Calculated properties

We ran r2SCAN meta-GGA on Al1 Hf2 Ru3 [P4/mmm, No. 123] and found that its CIELAB lightness L* is 74, its a* coordinate in CIELAB color space is -2, its yellowness (b*) is -2 and its CIELAB chroma is 3.

We ran r²SCAN with spin–orbit coupling on mobile electrons in ZnAu<sub>2</sub>(CN)<sub>8</sub>·8H<sub>2</sub>O [P-1, No. 2] and found that its thermoelectric power at 300 K and a carrier density of 1e+18 cm⁻³ is -651 uV/K, its thermoelectric power at 300 K and a carrier density of 1e+19 cm⁻³ is -453 uV/K, its thermoelectric power at 300 K and a carrier density of 1e+20 cm⁻³ is -254 uV/K and its thermoelectric power at 300 K and a carrier density of 1e+21 cm⁻³ is -59 uV/K.

We ran r2SCAN meta-GGA on Ho2 Mg1 Te4 [Fd-3m, No. 227] (remark: 4f moments left out) and found that its net magnetic moment μ is 0.00 μB/atom.

We ran r2SCAN meta-GGA on H2 O8 S2 Zn1 [P2<sub>1</sub>/c, No. 14] and found that its volume is 11.2 Å3/atom.

When boron interstitial migration in La2 O3 (hexagonal, q=+3) is calculated with RPA+ on HSE06's orbitals (remark: The lowest form's or the saddle's largest moves, in the smaller cell and then in HSE06, add up to over 0.8 Å, so HSE06's value is less sure; this method missed its lab check), the migration energy barrier E<sub>m</sub> within the (0 0 1) plane is 1.23 eV.

When Mg2 Se1 Te1 [Cm, No. 8] is calculated with r2SCAN meta-GGA (remark: signs depend on the cell's orientation), the d<sub>11</sub> (SHG) is 6.48 pm/V, the d<sub>32</sub> (SHG) is -5.60 pm/V, the d<sub>13</sub> (SHG) is -3.77 pm/V, the d<sub>33</sub> (SHG) is 2.99 pm/V, the d<sub>12</sub> (SHG) is -2.65 pm/V and the d<sub>31</sub> (SHG) is 2.58 pm/V.

We ran r2SCAN meta-GGA on Ge1 Rh2 Sc1(001) surface [I4/mmm, No. 139] (top layer half a plane of ScGe, then 2 Rh) and found that its WF is 3.28 eV.

We ran r2SCAN meta-GGA on NaMg2AlSe4 [I-42m] and found that its lattice thermal conductivity at 300 K, averaged over x, y and z is 4.804 W m-1 K-1, its κ<sub>lat</sub> ⊥ c at 300 K is 4.875 W m-1 K-1, its c-axis κ<sub>lat</sub> at 300 K is 4.662 W m-1 K-1 and its mean κ<sub>lat</sub> of the monoisotopic crystal at T = 300 K is 4.924 W m-1 K-1.

We ran r2SCAN meta-GGA on thortveitite-type Sc2Ge2O7 [C2/m] (remark: has imaginary modes) and found that its most imaginary phonon frequency is -44 cm⁻¹, its highest phonon frequency ω<sub>max</sub> is 1078 cm⁻¹ and its frequency of the uppermost LO branch as q → 0 is 1077 cm⁻¹.

We ran HSE06 hybrid DFT on Cu3 Rh1 [Pmm2, No. 25] and found that its calculated band gap is 0.00 eV.

When Fe1 Ni1 Ta4 [P4/mcc, No. 124] is calculated with r2SCAN meta-GGA, the molecular-field ordering temperature is 568 K, the paramagnetic Curie–Weiss temperature is 568 K and the spin wave (SW) bandwidth W<sub>SW</sub> is 314 meV.

We ran r2SCAN meta-GGA on Ta3GaSi [Cmmm] and found that its reflectance (λ = 450 nm) is 47 %, its reflectance (λ = 550 nm) is 51 %, its reflectance (λ = 633 nm) is 52 % and its reflectance (λ = 650 nm) is 52 %.

When La1 Mg1 Ru1 [Cmce, No. 64] is calculated with r2SCAN meta-GGA, the average net Bader charge per La atom is 0.97 e, the average net Bader charge per Mg atom is 1.33 e and the average net Bader charge per Ru atom is -2.30 e.

When RbGdBeSe3 [Cmcm] is calculated with r²SCAN+rVV10 shifted to the HSE06 gap, the refractive index at 589 nm for light polarized along a is 2.45, the RI at 589 nm (along b) is 2.28 and the refractive index at 589 nm for light polarized along c is 2.44.

When Mo9 Ta2 Ti1 [Immm, No. 71] is calculated with vdW-DF-C09 (remark: doubtful: it includes the strain energy of another functional's geometry), the E<sub>f</sub> is -0.14 eV per atom.

We ran r²SCAN+rVV10 on I4/mcm Ta2Si(112) on C2/m NbAs2(10-1) and found that its work of separation W<sub>sep</sub> is 2.72 J/m^2, its minimum interfacial distance is 2.43 Å and its work function difference (Ta<sub>2</sub>Si minus NbAs<sub>2</sub>) is -1.23 eV.

When Mg2Pd7Sb2 [Imm2] is calculated with r2SCAN meta-GGA, the electronic DOS at the Fermi energy is 0.33 per eV per atom.

We ran HISS on Co1 Ni1 Ti1 Zn1 [F-43m, No. 216] and found that its density of states N(E) averaged over approximately E<sub>F</sub> ± 0.4 eV is 0.552 states/eV per atom.

When Bi2MgSnSeS4 [P3m1] is calculated with Meep, on r²SCAN with the gap of HSE06, the ER of the wire-grid polarizer (WGP) at 365 nm is 50.2 dB and the wire-grid transmission for the passed polarisation at 365 nm is 54 %.

When Ru1 Zn13 [C2/m, No. 12] is calculated with r2SCAN meta-GGA, the reflectance (λ = 450 nm) is 65 %, the reflectance (λ = 550 nm) is 61 %, the reflectance (λ = 633 nm) is 61 % and the reflectance (λ = 650 nm) is 61 %.

We ran r2SCAN meta-GGA on KOH·H<sub>2</sub>O [P2<sub>1</sub>/c, No. 14] and found that its n(K 3p) per atom summed over filled states is 6.0, its barycentre of the filled part of the K 3p band referenced to the valence band edge E<sub>v</sub> is -11.48 eV, its n(O 2p) per atom summed over filled states is 5.1, its barycentre of the filled part of the O 2p band referenced to the valence band edge E<sub>v</sub> is -2.20 eV, its n(H 1s) per atom summed over filled states is 0.4 and its barycentre of the filled part of the H 1s band referenced to the valence band edge E<sub>v</sub> is -5.78 eV.

We ran r2SCAN meta-GGA on C1 Ge2 Mn2 Sc2 [C2/m, No. 12] and found that its average net Bader charge per Sc atom is 1.64 e, its average net Bader charge per Mn atom is 0.41 e, its average net Bader charge per Ge atom is -1.14 e and its average net Bader charge per C atom is -1.82 e.

When La1 P3 Zn3 [Pnma, No. 62] is calculated with r²SCAN with spin–orbit coupling, the spin-splitting energy ΔE (VB) is 0.00 meV, the linear-in-k valence-band spin-splitting parameter is 0.00 eV Å, the conduction band spin-splitting energy is 0.00 meV and the conduction band spin splitting parameter α<sub>c</sub> is 0.00 eV Å.

When Al2 Pr1 Zn2 [I4/mmm, No. 139] is calculated with r2SCAN meta-GGA, the interband contribution to ε<sub>2</sub> at 0.5 eV is 36, the interband contribution to ε<sub>2</sub> at 0.75 eV is 30, the interband contribution to ε<sub>2</sub> at 1 eV is 27, the interband contribution to ε<sub>2</sub> at 1.25 eV is 32, the interband contribution to ε<sub>2</sub> at 1.5 eV is 28 and the interband contribution to ε<sub>2</sub> at 2 eV is 23.